When Y5Ge3 on 6H-SiC(0001) is calculated with DFT (r2SCAN), the interfacial energy σ is 1.32 J/m^2.

We ran DFT (r2SCAN) on a neutral vacancy on the Y sublattice (9-fold site) in Y₂I₃ (C2/m) (supercell size: 30 atoms) and found that its net μ_spin per cell is 3 μB and its largest atomic spin magnetic moment is 0.550 μB.

When KSnF3 (P-1) is calculated with DFT (r2SCAN), the energy above the convex hull is 0.0 meV atom⁻¹, the cohesive energy Ec is 4.06 eV atom⁻¹, the crystal density is 3.83 g cm⁻³ and the energy of formation including the spin-orbit interaction is -2.705 eV atom⁻¹.

When CdPbAg₂F₆ (P2₁/c) is calculated with DFT (r2SCAN), the EFG tensor eigenvalue Vzz for Ag is -5.58 ×10²¹ V/m², the asymmetry parameter of the electric field gradient at Ag is 0.40, the EFG tensor eigenvalue Vzz for Pb is 7.16 ×10²¹ V/m², the asymmetry parameter of the electric field gradient at Pb is 0.15, the EFG tensor eigenvalue Vzz for Cd is 3.54 ×10²¹ V/m² and the asymmetry parameter of the electric field gradient at Cd is 0.18.

When V3NiN (Pm-3m) is calculated with PBEsol+DMFT, the largest paramagnetic-state d-shell local moment at long times is 0.339 μB, the max. instantaneous d moment is 1.884 μB and the QP mass enhancement is 1.557.

We ran r2SCAN+rVV10 shifted to the HSE06 gap on NpPbTl₂S₄ (P2/m) and found that its calculated onset–gap separation (E_onset − E_gap) is 0.60 eV, its photon energy at which the direct absorption coefficient reaches 10 μm⁻¹ is 2.86 eV, its 589 nm absorption coefficient due to k-conserving transitions is 3.8 per μm and its ideal solar conversion efficiency of a 0.5 micron thick PV cell without phonon-assisted absorption is 16.6 %.

We ran DFT (r2SCAN) on SnMgCaF₆ (P312) (remark: has imaginary modes; without LO-TO splitting) and found that its ω_max(Γ) is 414 cm-1.

We ran MS0 on CuSnGe (F4̄3m) and found that its average volume per atom is 19.1 Å³ per atom.

We ran DFT (r2SCAN) on substitutional Zn neighboring interstitial Li in Si and found that its trap level Et − Ev (0/−) is 0.12 eV.

When AlHfSc₆ (P4/mmm) is calculated with DFT (r2SCAN), the net magnetic moment μ is 0.00 μ_B/atom.

When Y₂GeO₅ (Pnma) is calculated with DFT (r2SCAN), the B/G is 1.95, the speed of longitudinal sound waves is 6.99 km s⁻¹, the speed of sound (transverse waves) is 3.86 km s⁻¹, the average sound velocity is 4.30 km s⁻¹, the Debye temperature is 544 K and the minimum phonon thermal conductivity is 1.5 W/m-K.

We ran r2SCAN with HSE06 band edges on a F-on-S substitution in BiBaBS₄ (C2/m) (8j site at (0.14, 0.25, 0.57), most favorable growth conditions for the defect) and found that its charge-state +1 formation energy (EF at the VB maximum) is -1.29 eV and its charge-state -1 formation energy (EF at the VB maximum) is 3.54 eV.

We ran r2SCAN shifted to the HSE06 gap on FeWSi (F4̄3m) and found that its n(0) is 4.77, its optical dielectric constant is 22.7, its real part of the complex refractive index at 589 nm is 6.23, its photon energy at which the direct absorption coefficient reaches 1 μm⁻¹ is 1.45 eV, its calculated onset–gap separation (E_onset − E_gap) is 0.86 eV and its photon energy at which the direct absorption coefficient reaches 10 μm⁻¹ is 1.82 eV.

When the (0001) face of tetradymite (Bi₂Te₂S) (R3̄m) is calculated with r2SCAN+D4, the VBM depth below vacuum is 5.50 eV.

When BiAuCa₂ (Fm3̄m) ((001) biaxial strain, ε = -2.25%) is calculated with DFT (PBEsol), the calculated bandgap is 0.00 eV.

When Sr2CaP4 (Fdd2) is calculated with r2SCAN+rVV10 and r2SCAN, the Fröhlich coupling constant α for holes is 1.49, the hole polaron binding energy is 41 meV, the m* (hole polaron) is 1.8 m₀ and the average ħω_LO is 27 meV.